DFT results

| Compound | Symmetry | Theory | Result |
|---|---|---|---|
| LiHg2GaSe4 | I-42m, #121 | HSE06+D3 | unit cell volume (Z = 2) 400.2 Å³ |
| tetragonal NiZn | - | DFT-r2SCAN | unit cell volume (2 atoms) 23.12 Å³; volume per atom 11.56 Å³ |
| Pb2Sn4MgCdTe8 | Fmmm, #69 | DFT-PBEsol | unit cell volume 1954 Å³; number of atoms in the cell 64; volume per atom 30.53 Å³ |
| SrBiO3 | P21/c, #14 | DFT-PBEsol | unit cell volume 308.0 Å³; number of formula units Z 4 |
| InAlO3 | Cm, #8 | DFT-PBEsol | unit cell volume 222.1 Å³; number of formula units Z 4 |
| Mg2Zn3SSe4 | Cm, #8 | DFT-HSE06 | unit cell volume 474.1 Å³; number of formula units Z 2 |
| Mo16Ru19Ir18Zn27 | Amm2, #38 | DFT-r2SCAN | unit cell volume 2256 Å³; number of atoms in the cell 160 |
| GdPdBi | F-43m, #216 | DFT-PBEsol | unit cell volume (12 atoms) 296.0 Å³ |
| Ge5Si | P3m1, #156 | DFT-PBEsol | unit cell volume 134.6 Å³; number of formula units Z 1; volume per atom 22.44 Å³ |
| β-Hg2MoO4 | - | PET-OMat-S+D3(BJ) (machine-learned potential) | unit cell volume 509.3 Å³; number of atoms in the cell 28; volume per atom 18.19 Å³ |
| Mg3Ag2In | P4/mmm, #123 | SG4 | unit cell volume (6 atoms) 115.2 Å³; volume per atom 19.20 Å³ |
| PbCdSnS3 | P3m1, #156 | DFT-PBEsol | unit cell volume 137.9 Å³; number of atoms in the cell 6 |
| Zr5As2Te4 | R-3m, #166 | r²SCAN+rVV10 | unit cell volume (hexagonal axes, 33 atoms) 805.9 Å³ |
| Ca3La3AlGa2Si3 | C2 | HSEsol | unit cell volume 615.5 Å³; number of formula units Z 2 |
| ZnIn4As4S | R3m | r²SCAN+rVV10 | unit cell volume (hexagonal axes, 30 atoms) 796.6 Å³ |
| Ba2ZnO2Te | P4/mmm, #123 | HSEsol | unit cell volume 128.0 Å³; number of formula units Z 1 |
| InSn3 | Pm-3m | r²SCAN+rVV10 | unit cell volume 106.4 Å³; number of formula units Z 1; volume per atom 26.59 Å³ |
| ScOBr | C2/m, #12 | rVV10 | unit cell volume (24 atoms) 479.3 Å³ |
| B2 LiAg | - | DFT (LDA) | unit cell volume (2 atoms) 28.43 Å³ |
| Lu2Bi3 | P4/nmm, #129 | r²SCAN+rVV10 | unit cell volume 291.7 Å³; number of formula units Z 2 |
| Cu9Ge | P4/mmm, #123 | DFT-r2SCAN | unit cell volume 123.7 Å³; number of formula units Z 1 |
| TlInO4H2 | R-3m, #166 | r²SCAN+rVV10 | unit cell volume (hexagonal axes) 270.5 Å³; number of atoms in the cell 24 |
| CdSiO3 | R-3 | AM05 | unit cell volume (hexagonal axes) 313.6 Å³; number of atoms in the cell 30; volume per atom 10.45 Å³ |
| LuAuSn | F-43m, #216 | PET-OMAD-S (machine-learned potential) | unit cell volume (12 atoms) 283.7 Å³ |
| MgCdHf2Ti2O10 | Cm, #8 | MACE-MPA-0 (machine-learned potential) | unit cell volume 423.7 Å³; number of formula units Z 2; volume per atom 13.24 Å³ |
| Sn2GeSi5 | Pm, #6 | DFT (LDA) | unit cell volume (8 atoms) 184.5 Å³ |
| Cs3KAg2Sb2 | Pm, #6 | DFT-PBEsol | unit cell volume 308.3 Å³; number of atoms in the cell 8; volume per atom 38.53 Å³ |
| smithsonite (ZnCO3) | R-3c, #167 | r²SCANh | unit cell volume (hexagonal axes, Z = 6) 278.4 Å³ |
| TlFeS2 | Ima2, #46 | DFT-r2SCAN | unit cell volume 395.8 Å³; number of atoms in the cell 16 |
| C14H18N2Ni2O14 | P-1, #2 | r²SCAN+U+rVV10 | unit cell volume (Z = 1) 446.5 Å³ |
| RuCoNiSi6 | P3m1 | DFT-PBEsol | unit cell volume (9 atoms) 120.3 Å³ |
| MoSi2 | Pnma, #62 | DFT (LDA) | unit cell volume 164.6 Å³; number of formula units Z 4 |